DFT results

Task: estimate the r²SCAN+U result for MnNaCs2F6 (#12).
Answer: mean electron mass 22.00 electron masses

Q: What does r²SCAN+U give for UCaCsCl6 (#163)?
A: The nearest neighbours (Ca–Cl) is 2.74 Å, the nearest neighbours (U–Cl) is 2.78 Å and the nearest neighbours (Cs–Cl) is 3.52 Å.

Q: What does r²SCAN+rVV10 give for C12H12BIN2O3 (#2)?
A: The distance to the next valence band is 0.11 eV.

Task: estimate the r²SCAN shifted to the HSE06 gap result for Hg2KRb2F7 (#139).
Answer: refractive index at long wavelengths 1.56, electronic permittivity 2.42, refractive index at 589 nm 1.58, birefringence at long wavelengths 0.001, birefringence at 589 nm 0.001 and Abbe number 35

Q: What does r²SCAN give for Au2EuBa (#31)?
A: The volume is 30.2 Å³ per atom.

Task: estimate the r²SCAN result for K2TaO3F (I4mm).
Answer: mean electron mass 0.47 electron masses

Q: What does r²SCAN with HSE06 band edges give for a H interstitial defect in sillenite bismuth silicon oxide (in the growth that favours it most)?
A: The formation energy with Fermi level at valence band top (charge +1) is -1.47 eV and the formation energy with Fermi level at valence band top (charge -1) is 4.17 eV.

Q: What does HSE06 give for a Cl-for-O substitution in SrBa5O6 (#12) (site 8j at 0.24 0.34 0.74)?
A: The transition level above valence band (+1/0) is 3.48 eV and the transition level below conduction band (+1/0) is 0.00 eV.